{"formula": "ScVC₂", "sg": "P6₃/mmc", "xc": "r²SCAN", "distance to the convex hull [meV/atom]": 0.0, "E_coh [eV atom⁻¹]": 6.63, "electronic DOS g(EF) [per eV per atom]": 0.32, "unenhanced Sommerfeld coefficient γ [mJ/(mol K²)]": 3.04, "ρ [g cm⁻³]": 4.70}
{"formula": "Ag₂Ga₂SeS₃", "sg": "C2", "xc": "r²SCAN", "heat capacity at constant volume (50 K) [J/(mol K)]": 68.8, "heat capacity at constant volume (100 K) [J/(mol K)]": 120.0, "heat capacity at constant volume (200 K) [J/(mol K)]": 168.0, "heat capacity at constant volume (298 K) [J/(mol K)]": 184.0, "heat capacity at constant volume (600 K) [J/(mol K)]": 195.2, "heat capacity at constant volume (1000 K) [J/(mol K)]": 198.4}
{"formula": "Sr₄W₃S₇", "sg": "Fm3̄m", "xc": "r2SCAN, harmonic", "upper-to-lower edge frequency ratio of the lowest phonon band gap (r2SCAN, 1 if no gap)": 1.09, "zero-point energy (r2SCAN) [meV/atom]": 34.7, "r2SCAN vibrational entropy at 298 K [J/(mol K)]": 440}
{"formula": "TaMn₄Ir", "sg": "F4̄3m", "xc": "r²SCAN", "distance to the convex hull [meV/atom]": 174, "E_coh [eV atom⁻¹]": 4.78, "electronic DOS g(EF) [per eV per atom]": 0.60, "unenhanced Sommerfeld coefficient γ [mJ/(mol K²)]": 8.52, "ρ [g cm⁻³]": 12.1, "formation energy per atom including spin-orbit coupling [eV atom⁻¹]": -0.117}
{"formula": "Mo₂Ni₅Pt₂", "sg": "C2/m", "xc": "r²SCAN", "distance to the convex hull [meV/atom]": 95, "E_coh [eV atom⁻¹]": 5.17, "electronic DOS g(EF) [per eV per atom]": 1.01, "unenhanced Sommerfeld coefficient γ [mJ/(mol K²)]": 21.42, "ρ [g cm⁻³]": 12.76, "formation energy per atom including spin-orbit coupling [eV atom⁻¹]": -0.077}
{"formula": "K₅Pu₃O₁₂", "sg": "P6̄2m", "xc": "r2SCAN+U", "distance to the convex hull [meV/atom]": 15, "electronic DOS g(EF) [per eV per atom]": 0.04, "unenhanced Sommerfeld coefficient γ [mJ/(mol K²)]": 2.2, "ρ [g cm⁻³]": 5.44, "density of states at the Fermi energy including spin-orbit interaction [per eV per atom]": 0.05}
{"formula": "CoNi₄Al₅", "sg": "P3m1", "case": "(0001) biaxial strain, ε = -3.6%", "xc": "PBEsol+DMFT", "Sommerfeld parameter γ [mJ/(mol K²)]": 20.70}
{"formula": "Ba₃Ir₂H₁₂", "sg": "P3̄m1", "xc": "r²SCAN", "heat capacity at constant volume (50 K) [J/(mol K)]": 78, "heat capacity at constant volume (100 K) [J/(mol K)]": 114, "heat capacity at constant volume (200 K) [J/(mol K)]": 158, "heat capacity at constant volume (298 K) [J/(mol K)]": 202, "heat capacity at constant volume (600 K) [J/(mol K)]": 301, "heat capacity at constant volume (1000 K) [J/(mol K)]": 362}
{"formula": "brannerite-type cadmium metavanadate (CdV2O6)", "sg": "C2/m", "xc": "r²SCAN", "entropy of lattice vibrations at 50 K [J/(mol K)]": 12.6, "entropy of lattice vibrations at 100 K [J/(mol K)]": 45.0, "entropy of lattice vibrations at 200 K [J/(mol K)]": 114.3, "entropy of lattice vibrations at 298 K [J/(mol K)]": 173.7, "entropy of lattice vibrations at 600 K [J/(mol K)]": 305.1, "entropy of lattice vibrations at 1000 K [J/(mol K)]": 413.1}
{"formula": "Zr₃Pd", "sg": "Pm3̄n", "xc": "r²SCAN", "distance to the convex hull [meV/atom]": 75, "E_coh [eV atom⁻¹]": 5.59, "electronic DOS g(EF) [per eV per atom]": 1.29, "unenhanced Sommerfeld coefficient γ [mJ/(mol K²)]": 12.16, "ρ [g cm⁻³]": 7.70}
{"formula": "monoclinic silver(I,III) oxide (AgO)", "xc": "r²SCAN", "heat capacity at constant volume (50 K) [J/(mol K)]": 13.0, "heat capacity at constant volume (100 K) [J/(mol K)]": 22.6, "heat capacity at constant volume (200 K) [J/(mol K)]": 35.4, "heat capacity at constant volume (298 K) [J/(mol K)]": 41.6, "heat capacity at constant volume (600 K) [J/(mol K)]": 47.4, "heat capacity at constant volume (1000 K) [J/(mol K)]": 49.0, "lab value": "heat capacity 44 J/(mol K) (298 K)"}
{"formula": "La₂CuTe₄", "sg": "P2₁", "xc": "r2SCAN+rVV10", "distance to the convex hull [meV/atom]": 39, "E_coh [eV atom⁻¹]": 4.60, "electronic DOS g(EF) [per eV per atom]": 0.07, "unenhanced Sommerfeld coefficient γ [mJ/(mol K²)]": 1.19, "ρ [g cm⁻³]": 6.69, "formation energy per atom including spin-orbit coupling [eV atom⁻¹]": -1.362, "lab value": "Cu0.5LaTe2 (alloy, orthorhombic, Pbcm): density 6.84 g/cm³ (X-ray density)"}